tetragonal YZrRu2 (P4/mmm)
functional: r2SCAN
electronic DOS at the Fermi energy: 0.38 per eV per atom

cubic Rh2CrGa (Fm-3m)
functional: r2SCAN
electronic DOS at the Fermi energy: 0.96 per eV per atom

hexagonal LaIr3Ga2 (P6/mmm)
functional: r2SCAN
electronic DOS at the Fermi energy: 0.56 per eV per atom

monoclinic Ca3Ag2Al4 (C2/m)
functional: r2SCAN
electronic DOS at the Fermi energy: 0.41 per eV per atom

cubic Al (Pm-3n)
functional: r2SCAN
electronic DOS at the Fermi energy: 0.41 per eV per atom

orthorhombic LaPtAl2 (Cmcm)
functional: r2SCAN
electronic DOS at the Fermi energy: 0.41 per eV per atom

Ba2GeSi3 (Fmmm)
functional: r2SCAN
electronic DOS at the Fermi energy: 0.51 per eV per atom

LuMo6Se8 (R-3)
functional: r2SCAN
electronic DOS at the Fermi energy: 0.49 per eV per atom

cubic CaIn7 (Fm-3m)
functional: r2SCAN
electronic DOS at the Fermi energy: 0.50 per eV per atom

orthorhombic TaIr2 (Cmmm)
functional: r2SCAN
electronic DOS at the Fermi energy: 0.42 per eV per atom

hexagonal SmAuIn (P-62m)
functional: r2SCAN
electronic DOS at the Fermi energy: 0.41 per eV per atom

cubic YAg3 (Pm-3n)
functional: r2SCAN
electronic DOS at the Fermi energy: 0.052 per eV per atom

orthorhombic SrCa6Ni2 (Immm)
functional: r2SCAN
electronic DOS at the Fermi energy: 0.78 per eV per atom

BaMg3Ag2 (C2/m)
functional: r2SCAN
electronic DOS at the Fermi energy: 0.50 per eV per atom

Sr2PdPtN2 (Pmmm)
functional: r2SCAN
electronic DOS at the Fermi energy: 0.37 per eV per atom

monoclinic ordered Sr0.5Ca0.5Bi2 (Pm)
functional: r2SCAN+rVV10
electronic DOS at the Fermi energy: 0.26 per eV per atom

Sc2HfGe2 (P4/mbm)
functional: r2SCAN
electronic DOS at the Fermi energy: 0.84 per eV per atom

tetragonal Y2MnPt3Al4 (P-4m2)
functional: r2SCAN
electronic DOS at the Fermi energy: 0.52 per eV per atom

Ti6MoRu5 (Immm)
functional: r2SCAN
electronic DOS at the Fermi energy: 0.42 per eV per atom

orthorhombic Sr6Ir2In (Immm)
functional: r2SCAN
electronic DOS at the Fermi energy: 0.39 per eV per atom

triclinic ordered Mg1.75Zn0.25In3 (P-1)
functional: r2SCAN
electronic DOS at the Fermi energy: 0.41 per eV per atom

tetragonal Ho5In3 (I4/mcm)
functional: r2SCAN
electronic DOS at the Fermi energy: 0.68 per eV per atom

monoclinic CaPdSn4 (P21/m)
functional: r2SCAN
electronic DOS at the Fermi energy: 0.43 per eV per atom

orthorhombic Y11In9Ga4 (Cmmm)
functional: r2SCAN
electronic DOS at the Fermi energy: 0.35 per eV per atom

monoclinic Au4GaSn2Sb (P2/m)
functional: r2SCAN
electronic DOS at the Fermi energy: 0.44 per eV per atom

rhombohedral La2Rh3Ga (R-3m)
functional: r2SCAN
electronic DOS at the Fermi energy: 0.38 per eV per atom

monoclinic Fr2Hg2F7 (C2/m)
functional: r2SCAN
electronic DOS at the Fermi energy: 0.29 per eV per atom

W5Rh6Pt (Immm)
functional: r2SCAN
electronic DOS at the Fermi energy: 0.54 per eV per atom

orthorhombic CoNiPt2 (Cmmm)
functional: r2SCAN
electronic DOS at the Fermi energy: 0.70 per eV per atom

orthorhombic NbPdCu2 (Pmmn)
functional: r2SCAN
electronic DOS at the Fermi energy: 0.55 per eV per atom

orthorhombic Y3Ir3In2Sn (Amm2)
functional: r2SCAN
electronic DOS at the Fermi energy: 0.64 per eV per atom

Sc2Fe2In (C2/m)
functional: r2SCAN
electronic DOS at the Fermi energy: 0.78 per eV per atom